Calculated properties

Crystal; Space group; Method; Result
Sn2GeSiO8; Pm; rigid-ion Morse (force field); "unit cell volume 124.5 Å³; number of formula units Z 1"
Ba4Zr3TiO12; P4/mmm; r²SCAN; "cell volume V 287.4 Å³; number of formula units Z 1"